Simulation summary

tetragonal Ce-Cr-Al compound CeCr₄Al₈ [I4/mmm] by r²SCAN => product of resistivity and electron mean free path along the least favourable axis 62.3 ×10⁻¹⁶ Ω m²
ScZn2Si2 [C2/m] by r²SCAN => product of resistivity and electron mean free path along the least favourable axis 34.8 ×10⁻¹⁶ Ω m²
KAg2MoBr8 [P-1] by r²SCAN+U+rVV10 => product of resistivity and electron mean free path along the least favourable axis 129 ×10⁻¹⁶ Ω m², degree of transport spin polarisation 17 %